Calculated properties

We ran PBEsol on orthorhombic Ni-Ir-Cu compound NiIr₂Cu₃ (Pmmm) and found that its volume of the unit cell (6 atoms) is 73.48 Å³.